DFT results

compound	space group	theory	remark	result
tetragonal MgHf2Co2	P4/mbm, #127	r²SCAN	-	unit cell volume 166.7 Å³; number of atoms in the cell 10
hexagonal LiAuCl2	P63/mmc, #194	r2SCAN+D4	-	unit cell volume 167.6 Å³; number of atoms in the cell 8
rhombohedral thallium antimony ditelluride	R-3m, #166	r2SCAN+rVV10	-	unit cell volume (hexagonal axes, 12 atoms) 399.5 Å³; volume per atom 33.29 Å³
rhombohedral YLuO3	R32, #155	GGA-PBEsol	-	unit cell volume (hexagonal axes, Z = 6) 415.4 Å³
monoclinic BaYCuSe3	P21/m, #11	HSEsol	-	unit cell volume (Z = 2) 315.1 Å³
AlTeS	P21/c	GGA-PBEsol	-	unit cell volume (Z = 4) 272.7 Å³
orthorhombic LiMgGaO3	Imm2, #44	r²SCAN	-	unit cell volume (Z = 2) 105.8 Å³; volume per atom 8.816 Å³
orthorhombic Y2Te2S	Pnma, #62	r2SCAN+rVV10	-	unit cell volume 535.2 Å³; number of atoms in the cell 20
α-dibismuth trimolybdenum dodecaoxide	-	rVV10	it relaxed far from the starting structure	unit cell volume 1009 Å³; number of formula units Z 4; volume per atom 14.84 Å³
ThZr5N5	C2/m	r²SCAN	-	unit cell volume (Z = 2) 314.4 Å³; volume per atom 14.29 Å³
tetragonal Na4Li5Mg6GaSb8O32	I-4, #82	r²SCAN	-	unit cell volume (Z = 2) 1303 Å³; volume per atom 11.63 Å³
RbCuO2	Cmcm	r²SCAN	-	unit cell volume (Z = 4) 310.7 Å³
monoclinic Sc5HfN5	C2/m, #12	r²SCAN	-	unit cell volume 275.4 Å³; number of atoms in the cell 22
tetragonal Fe7Co4Ni3	P4mm, #99	EAM (force field)	-	unit cell volume 160.2 Å³; number of formula units Z 1; volume per atom 11.44 Å³
ScPt6Bi2	I4mm	r²SCAN	-	unit cell volume 348.3 Å³; number of atoms in the cell 18; volume per atom 19.35 Å³
Mg3P2	P-3m1	HSE	-	unit cell volume 96.90 Å³; number of formula units Z 1
hexagonal MoIr	P-6m2, #187	GGA-PBEsol	-	unit cell volume (Z = 1) 29.03 Å³
orthorhombic Ba4ZnCuH12	Cmmm, #65	r²SCAN	-	unit cell volume 487.2 Å³; number of atoms in the cell 36; volume per atom 13.53 Å³
trigonal CaPdUO6	P-31c, #163	r²SCAN	-	unit cell volume 249.1 Å³; number of atoms in the cell 18; volume per atom 13.84 Å³
tetragonal silicon(IV) oxide	I4/mcm, #140	r2SCAN0	-	unit cell volume 152.0 Å³; number of formula units Z 4
rhombohedral Ti3Cr2	R-3m, #166	SOGGA11	-	unit cell volume (hexagonal axes, Z = 3) 232.4 Å³
monoclinic PdN6H12O4	C2/m, #12	r2SCAN+rVV10	doubtful: the cells may be in different spin or electronic states, so their differences needn't come from the stated change	unit cell volume 393.5 Å³; number of atoms in the cell 46
tetragonal Ag2NiGeTe4	I-42m, #121	PET-OMat-S (machine-learned potential)	-	unit cell volume (Z = 2) 397.1 Å³
triclinic RbPdHCl6	P-1, #2	r2SCAN+rVV10	-	unit cell volume (9 atoms) 225.7 Å³
rhombohedral MoPt3	R-3m, #166	MACE-MPA-0 (machine-learned potential)	-	unit cell volume (hexagonal axes) 187.0 Å³; number of atoms in the cell 12
CuPt-ordered GaAs0.5Sb0.5	R3m, #160	GGA-PBE	-	unit cell volume (hexagonal axes, 12 atoms) 329.6 Å³
cubic Mg2PtAl	F-43m, #216	GGA-PBEsol	-	unit cell volume 256.0 Å³; number of formula units Z 4
haydeeite (Cu3Mg(OH)6Cl2)	-	BEEF-vdW	-	unit cell volume 207.9 Å³; number of atoms in the cell 18
β-zirconium	-	EAM (force field)	-	unit cell volume (2 atoms) 45.21 Å³
cubic CaZnSn	F-43m, #216	MS1	-	unit cell volume (Z = 4) 300.2 Å³; volume per atom 25.02 Å³
orthorhombic Li5CuO3	Cccm, #66	r²SCAN	-	unit cell volume 316.4 Å³; number of atoms in the cell 36
rhombohedral CaSn2As2	R-3m, #166	rev-vdW-DF2	-	unit cell volume (hexagonal axes, Z = 3) 397.0 Å³; volume per atom 26.47 Å³